According to r2SCAN+rVV10 shifted to the HSE06 gap, C12H6N4O2S2 (P2_1/c) has a real part of the refractive index at 589 nm with the electric field 33° off the a axis of 1.60, a refractive index (589 nm, 39° from c) of 2.18 and a nb(589 nm) of 2.66.
At the r2SCAN+rVV10 level, MgCu2SiTe4 (I-42m) shows a hole effective mass in the ab plane of 0.55 m_0 and a hole eff. mass (c direction) of 0.49 m_0.
At the r2SCAN level, Hf2ScSb (Cmcm) shows a crystal density of 9.46 g/cm³, an energy relative to competing phases of -36 meV/atom and an electronic density of states at the Fermi level N(EF) of 0.752 per eV per atom.
According to r2SCAN-L, ZrHf2C2 (R-3m) has a DOS within ~0.2 eV of EF of 0.502 states/eV per atom.
At the r2SCAN level, the MnV2Ti (100) surface (Immm) (t_film = 4.4 Å) (remark: doubtful) shows a DOS within ~0.2 eV of EF of 0.834 states/eV per atom, a spin polarization P close to the Fermi level of 45.47 % and a largest single-site spin moment (m_max) of 4.172 Bohr magnetons.
At the r2SCAN level, MoEuSr2O6 (P2_1/c) shows an on-site magnetic moment m_Eu of 6.32 Bohr magnetons and an on-site magnetic moment m_Mo of 0.28 Bohr magnetons.
At the HSE06 level, CsKCaH4 (I4mm) shows a calculated band-gap energy of 4.22 eV.
At the r2SCAN level, Cu5Pd4Rh (P4/mmm) shows a product of resistivity and electron mean free path along the least favourable axis of 12.9 ×10⁻¹⁶ Ω m² and a spin polarisation of the current of 33 %.
According to r2SCAN+rVV10, a-As14Sb25Se61 (remark: a learned potential made the glass) has a static dielectric constant of 21.0.
According to mBJ, Ag2CdSiS2Se2 (C2) (-0.8% biaxial strain in the (001) plane) has a hole conductivity effective mass (directional harmonic mean) of 1.257 m_0.
According to MS0, Sn2TiO6 (P-31c) (remark: doubtful: it includes the strain energy of another functional's geometry) has a formation energy of -2.23 eV atom⁻¹.
According to r2SCAN+rVV10, the (001) surface of Ba8PdO2 (C2/m) (ending in O over Ba) has a vacuum work function of 2.53 eV.